Calculated properties

When AgZn2InTe4 in I-42m is calculated with r²SCAN, the unit-cell volume is 499.4 Å³ and the number of atoms in the cell is 16.

When CdHfO3·H2O in Amm2 is calculated with r2SCAN+rVV10, the cell volume (16 atoms) is 175.7 Å³.

We ran r²SCAN on ordered Cd0.2Hg0.4Zn0.4Te in R3m and found that its unit cell volume (hexagonal axes) is 977.5 Å³ and its number of atoms in the cell is 30.

When Li3Cu2Al5S10 in P21 is calculated with r²SCAN, the conventional cell volume (Z = 2) is 766.0 Å³.